Pd$_2$BaSi$_4$ (space group I4/mmm) was studied in DFT (r2SCAN), where its Ba-5d N(E$_F$) per eV per Ba atom equals 0.42, its Pd-4d N(E$_F$) per eV per Pd atom equals 0.30 and its Si-3p N(E$_F$) per eV per Si atom equals 0.54. SnAuPdRh (space group F-43m) was studied in DFT (r2SCAN), where its Rh-4d N(E$_F$) per eV per Rh atom equals 0.96, its Pd-4d N(E$_F$) per eV per Pd atom equals 0.33, its Au-5d N(E$_F$) per eV per Au atom equals 0.10, its Sn-5s N(E$_F$) per eV per Sn atom equals 0.049 and its Sn-5p N(E$_F$) per eV per Sn atom equals 0.45.